Crystal & Space group & Functional & Remark & Result \\
\hline
Co5(P2O7)4 & P-1 & r2SCAN+U & - & volume of the unit cell (Z = 1) 504.7 Å³; volume per atom 12.31 Å³ \\
alpha-strontium phosphate & - & r2SCAN+rVV10 & - & unit cell volume (hexagonal axes, 39 atoms) 491.8 Å³ \\
silver & - & vdW-DF-C09 & - & cell volume V (4 atoms) 67.18 Å³ \\
BaInGa$_{2}$Ge & C2, No. 5 & MACE-MPA-0 (machine-learned potential) & doubtful: it relaxed to a cell whose proportions differ from the given one's by over 8% & cell volume 256.2 Å³; number of atoms in the cell 10 \\